r2SCAN with HSE06 band edges run on alpha-gallium fluoride, germanium atom occupying a gallium lattice site (Ge_Ga), optimal growth conditions for forming the defect finished: defect formation energy E^f for a mid-gap Fermi level = -1.34 eV
r2SCAN with HSE06 band edges run on Na5Hf2F13 (space group C2/m), Pr on Na's site, site 2a at 0 0 0, in the growth that favours it most finished: defect formation energy E^f for a mid-gap Fermi level = -2.65 eV
r2SCAN with HSE06 band edges run on MgGa₂GeN₄ (space group I4̄2m), germanium vacancy (V_Ge), optimal growth conditions for forming the defect (remark: further charges may be stable) finished: defect formation energy E^f for a mid-gap Fermi level = 7.65 eV
r2SCAN with HSE06 band edges run on argyrodite Ag₈GeS₆, iron atom occupying a germanium lattice site (Fe_Ge), optimal growth conditions for forming the defect (remark: further charges may be stable) finished: defect formation energy E^f for a mid-gap Fermi level = 0.62 eV